DFT results

Formula  Space group  Theory  Result
silver antimonate (AgSbO3)  No. 12  DFT-r2SCAN  average self-force constant of Ag 61 N/m; average self-force constant of Sb 559 N/m; average self-force constant of O 224 N/m
BaBiO5As  No. 2  DFT-r2SCAN  average self-force constant of Ba 101 N/m; average self-force constant of Bi 225 N/m; average self-force constant of As 771 N/m; average self-force constant of O 214 N/m
FeB-type zirconium monosilicide  -  DFT-r2SCAN  average self-force constant of Zr 198 N/m; average self-force constant of Si 179 N/m
ilmenite-type MnMgO3  -  r2SCAN+U  average self-force constant of Mg 171 N/m; average self-force constant of Mn 483 N/m; average self-force constant of O 244 N/m
AuBaSeF  No. 67  DFT-r2SCAN  average self-force constant of Ba 83 N/m; average self-force constant of Au 95 N/m; average self-force constant of Se 117 N/m; average self-force constant of F 52 N/m
Ni2CrTi3P6O24  No. 146  r2SCAN+U  average self-force constant of Ni 132 N/m; average self-force constant of Cr 385 N/m; average self-force constant of Ti 392 N/m; average self-force constant of P 982 N/m; average self-force constant of O 353 N/m
CaMg4S5  C2/m  DFT-r2SCAN  average self-force constant of Ca 116 N/m; average self-force constant of Mg 72 N/m; average self-force constant of S 106 N/m
SrPS4  No. 2  r2SCAN+rVV10  average self-force constant of Sr 59 N/m; average self-force constant of P 385 N/m; average self-force constant of S 151 N/m
AgPSe3  No. 12  r2SCAN+rVV10  average self-force constant of Ag 33 N/m; average self-force constant of P 256 N/m; average self-force constant of Se 116 N/m
CrAgO2F2  No. 11  r2SCAN+U  average self-force constant of Ag 96 N/m; average self-force constant of Cr 462 N/m; average self-force constant of O 215 N/m; average self-force constant of F 106 N/m
NiFeSe4  P21/c  DFT-r2SCAN  average self-force constant of Ni 104 N/m; average self-force constant of Fe 201 N/m; average self-force constant of Se 161 N/m
ZnK4As2  No. 166  r2SCAN+rVV10  average self-force constant of K 26 N/m; average self-force constant of Zn 122 N/m; average self-force constant of As 87 N/m
zinc telluride (ZnTe)  No. 181  r2SCAN+rVV10  average self-force constant of Zn 74 N/m; average self-force constant of Te 115 N/m
Rb2TiO3  Cmce  DFT-r2SCAN  average self-force constant of Rb 39 N/m; average self-force constant of Ti 586 N/m; average self-force constant of O 189 N/m